r²SCAN gives La2O2Se [I4/mmm] a unit cell volume of 206.9 Å³, a number of atoms in the cell of 10 and a volume per atom of 20.69 Å³.

r²SCAN predicts that vanadium(II) oxide [Pmmn] has a unit cell volume (Z = 2) of 38.88 Å³.

HSE06+D3 gives AgScP₂S₆ [P3̄1c] a unit cell volume (Z = 2) of 404.0 Å³.

SOGGA predicts that WMoPt₂ [P4/mmm] has a unit cell volume of 59.51 Å³ and a number of formula units Z of 1.

GGA-PBEsol gives Fe₄Ni₅Pt [Amm2] a unit cell volume of 224.7 Å³ and a number of formula units Z of 2.

SevenNet-l3i5 (machine-learned potential) predicts that HfNbO₄ [Pc] has a unit cell volume of 134.0 Å³ and a number of atoms in the cell of 12.

r²SCAN predicts that HfSnO₄ [C2/c] has a unit cell volume (24 atoms) of 271.9 Å³.

GGA-PBEsol gives LiLuF4 [I41/a] a unit cell volume of 274.8 Å³, a number of atoms in the cell of 24 and a volume per atom of 11.45 Å³.

r²SCAN gives SrPtSiO₅ [C2/c] a unit cell volume (Z = 4) of 394.9 Å³.

r²SCAN predicts that Cs₂NaP₃O₉ [R3] has a unit cell volume (hexagonal axes, Z = 3) of 783.5 Å³ and a volume per atom of 17.41 Å³.

GGA-PBEsol predicts that CsRu₂As₂ [I4/mmm] has a unit cell volume of 233.4 Å³ and a number of formula units Z of 2.

r²SCAN predicts that Ca2Co7 [R-3m] has a unit cell volume (hexagonal axes, 54 atoms) of 788.4 Å³ and a volume per atom of 14.60 Å³.